{"compound": "FeCr2IrO8", "space_group": "Cmmm", "method": "r2SCAN+U", "λ_dip (reflectance) [nm]": 550, "reflectance R(λ_dip) [%]": 19}
{"compound": "La5Al4Br4", "space_group": "I4/mcm", "method": "r2SCAN+rVV10", "λ_dip (reflectance) [nm]": 650, "reflectance R(λ_dip) [%]": 43}
{"compound": "PdAuO2", "space_group": "P63/mmc", "method": "r²SCAN", "λ_dip (reflectance) [nm]": 700, "reflectance R(λ_dip) [%]": 24}
{"compound": "Ti4NbN5", "space_group": "C2/m", "method": "r²SCAN", "λ_dip (reflectance) [nm]": 400, "reflectance R(λ_dip) [%]": 15}
{"compound": "MoMnInC", "space_group": "P-3m1", "method": "r²SCAN", "λ_dip (reflectance) [nm]": 440, "reflectance R(λ_dip) [%]": 44}
{"compound": "Mg6AlSn", "space_group": "P4/mmm", "method": "r²SCAN", "λ_dip (reflectance) [nm]": 720, "reflectance R(λ_dip) [%]": 74}
{"compound": "Sc5Pb3", "space_group": "P63/mcm", "method": "r²SCAN", "λ_dip (reflectance) [nm]": 400, "reflectance R(λ_dip) [%]": 36}
{"compound": "HfNbCN", "space_group": "R3m", "method": "r²SCAN", "λ_dip (reflectance) [nm]": 420, "reflectance R(λ_dip) [%]": 26}
{"compound": "Co4RhPd", "space_group": "F-43m", "method": "r²SCAN", "λ_dip (reflectance) [nm]": 480, "reflectance R(λ_dip) [%]": 57}
{"compound": "BaAlAs2", "space_group": "Immm", "method": "r2SCAN+rVV10", "λ_dip (reflectance) [nm]": 530, "reflectance R(λ_dip) [%]": 26}
{"compound": "Ti5Re4Rh", "space_group": "P4/mmm", "method": "r²SCAN", "λ_dip (reflectance) [nm]": 400, "reflectance R(λ_dip) [%]": 47}
{"compound": "TiPd5Ge", "space_group": "P4/mmm", "method": "r²SCAN", "λ_dip (reflectance) [nm]": 410, "reflectance R(λ_dip) [%]": 60}
{"compound": "Y4Ir7Ga6", "space_group": "Im-3m", "method": "r²SCAN", "λ_dip (reflectance) [nm]": 650, "reflectance R(λ_dip) [%]": 43}
{"compound": "Mg2Ni", "space_group": "I4/mmm", "method": "r²SCAN", "λ_dip (reflectance) [nm]": 480, "reflectance R(λ_dip) [%]": 53}
{"compound": "CuMn4S8", "space_group": "F-43m", "method": "r²SCAN", "λ_dip (reflectance) [nm]": 510, "reflectance R(λ_dip) [%]": 37}
{"compound": "V4Ru5Pd", "space_group": "P4/mmm", "method": "r²SCAN", "λ_dip (reflectance) [nm]": 560, "reflectance R(λ_dip) [%]": 63}
{"compound": "Sr2AuIn5", "space_group": "Cmcm", "method": "r²SCAN", "λ_dip (reflectance) [nm]": 550, "reflectance R(λ_dip) [%]": 59}
{"compound": "Ca2AuGa5", "space_group": "Cmcm", "method": "r²SCAN", "λ_dip (reflectance) [nm]": 480, "reflectance R(λ_dip) [%]": 59}
{"compound": "Sc2Ir3Zn", "space_group": "P-3m1", "method": "r²SCAN", "λ_dip (reflectance) [nm]": 390, "reflectance R(λ_dip) [%]": 36}
{"compound": "ScHf2Pd3", "space_group": "Imma", "method": "r²SCAN", "λ_dip (reflectance) [nm]": 420, "reflectance R(λ_dip) [%]": 24}
{"compound": "La3Zn", "space_group": "P4/mmm", "method": "r²SCAN", "λ_dip (reflectance) [nm]": 600, "reflectance R(λ_dip) [%]": 61}
{"compound": "Ba4TeSeI2", "space_group": "P2/m", "method": "r2SCAN+rVV10", "λ_dip (reflectance) [nm]": 610, "reflectance R(λ_dip) [%]": 2}
{"compound": "RuAu2Zn5", "space_group": "I4/mmm", "method": "r²SCAN", "λ_dip (reflectance) [nm]": 480, "reflectance R(λ_dip) [%]": 47}
{"compound": "ordered Sr2Mg0.5Zn0.5", "space_group": "P4/mmm", "method": "r²SCAN", "λ_dip (reflectance) [nm]": 400, "reflectance R(λ_dip) [%]": 39}